First-principles data

When the V_Zr defect in Ca3HfZr2N6 (C2/m) (growth conditions most conducive to defect formation) is calculated with r2SCAN with HSE06 band edges (remark: further charges may be stable), the formation energy E_f of the defect with charge +2 for a Fermi level at the top of the valence band is 4.89 eV, the formation energy E_f of the defect with charge 0 for a Fermi level at the top of the valence band is 7.27 eV, the formation energy E_f of the defect with charge -2 for a Fermi level at the top of the valence band is 9.02 eV, the formation energy E_f of the defect with charge -3 for a Fermi level at the top of the valence band is 9.16 eV and the formation energy E_f of the defect with charge -4 for a Fermi level at the top of the valence band is 10.02 eV. When the O_i defect in Rb2Bi2(SeO3)3F2 (Cm) (growth conditions most conducive to defect formation) is calculated with r2SCAN with HSE06 band edges (remark: further charges may be stable), the formation energy E_f of the defect with charge +1 for a Fermi level at the top of the valence band is 1.68 eV, the formation energy E_f of the defect with charge 0 for a Fermi level at the top of the valence band is 2.52 eV and the formation energy E_f of the defect with charge -2 for a Fermi level at the top of the valence band is 5.52 eV. When the O_S defect in Tb2Ti2O5S2 (I4/mmm) (growth conditions most conducive to defect formation) is calculated with r2SCAN with HSE06 band edges, the formation energy E_f of the defect with charge +1 for a Fermi level at the top of the valence band is 0.84 eV and the formation energy E_f of the defect with charge 0 for a Fermi level at the top of the valence band is 0.88 eV. We ran r2SCAN+rVV10 with HSE06 band edges on the As_i defect in As2SO6 (P21212) (growth conditions most conducive to defect formation) (remark: further charges may be stable) and found that its formation energy E_f of the defect with charge +3 for a Fermi level at the top of the valence band is -2.35 eV, its formation energy E_f of the defect with charge +2 for a Fermi level at the top of the valence band is -1.06 eV, its formation energy E_f of the defect with charge +1 for a Fermi level at the top of the valence band is 0.35 eV, its formation energy E_f of the defect with charge 0 for a Fermi level at the top of the valence band is 3.18 eV, its formation energy E_f of the defect with charge -1 for a Fermi level at the top of the valence band is 6.35 eV and its formation energy E_f of the defect with charge -2 for a Fermi level at the top of the valence band is 9.78 eV. We ran r2SCAN with HSE06 band edges on interstitial O in Ca3MgO4 (Cmmm) (in the growth that favours it most) (remark: further charges may be stable) and found that its formation energy E_f of the defect with charge +1 for a Fermi level at the top of the valence band is 1.48 eV, its formation energy E_f of the defect with charge 0 for a Fermi level at the top of the valence band is 1.65 eV, its formation energy E_f of the defect with charge -1 for a Fermi level at the top of the valence band is 5.13 eV and its formation energy E_f of the defect with charge -2 for a Fermi level at the top of the valence band is 8.44 eV. We ran r2SCAN with HSE06 band edges on Cl on O's site in KS2O3 (Cc) (site 4a at 0.12 0.06 0.44, in the growth that favours it most) and found that its formation energy E_f of the defect with charge +1 for a Fermi level at the top of the valence band is -0.02 eV, its formation energy E_f of the defect with charge 0 for a Fermi level at the top of the valence band is 1.48 eV and its formation energy E_f of the defect with charge -1 for a Fermi level at the top of the valence band is 4.28 eV. We ran r2SCAN with HSE06 band edges on the Cl_O defect in t-zirconium(IV) oxide (growth conditions most conducive to defect formation) (remark: further charges may be stable) and found that its formation energy E_f of the defect with charge +1 for a Fermi level at the top of the valence band is -1.57 eV and its formation energy E_f of the defect with charge 0 for a Fermi level at the top of the valence band is 3.62 eV. When B on As's site in quartz-type BAsO4 (P3121) (in the growth that favours it most) is calculated with r2SCAN with HSE06 band edges (remark: further charges may be stable), the formation energy E_f of the defect with charge -1 for a Fermi level at the top of the valence band is 5.84 eV and the formation energy E_f of the defect with charge -2 for a Fermi level at the top of the valence band is 9.67 eV. When the I_Te defect in rhombohedral germanium(II) telluride (growth conditions most conducive to defect formation) is calculated with r2SCAN+rVV10 with HSE06 band edges (remark: further charges may be stable), the formation energy E_f of the defect with charge +1 for a Fermi level at the top of the valence band is 1.14 eV and the formation energy E_f of the defect with charge 0 for a Fermi level at the top of the valence band is 1.86 eV. When the H_i defect in TeSe2 (R-3m) (growth conditions most conducive to defect formation) is calculated with r2SCAN+rVV10 with HSE06 band edges, the formation energy E_f of the defect with charge +1 for a Fermi level at the top of the valence band is 0.68 eV, the formation energy E_f of the defect with charge 0 for a Fermi level at the top of the valence band is 1.09 eV and the formation energy E_f of the defect with charge -1 for a Fermi level at the top of the valence band is 2.05 eV. When the Sn_Bi defect in Ba2Bi2O7 (Imma) (Wyckoff 4d, x = 0.25, y = 0.25, z = 0.75, chemical potentials from the competing phases the host would decompose into) is calculated with r2SCAN with HSE06 band edges, the formation energy E_f of the defect with charge -1 for a Fermi level at the top of the valence band is 2.31 eV. When Zr vacancy in Hf3ZrS8 (R-3m) (in the growth that favours it most) is calculated with r2SCAN+rVV10 with HSE06 band edges, the formation energy E_f of the defect with charge +2 for a Fermi level at the top of the valence band is 2.62 eV, the formation energy E_f of the defect with charge +1 for a Fermi level at the top of the valence band is 3.38 eV, the formation energy E_f of the defect with charge 0 for a Fermi level at the top of the valence band is 3.63 eV, the formation energy E_f of the defect with charge -1 for a Fermi level at the top of the valence band is 4.95 eV, the formation energy E_f of the defect with charge -2 for a Fermi level at the top of the valence band is 5.75 eV and the formation energy E_f of the defect with charge -4 for a Fermi level at the top of the valence band is 8.47 eV.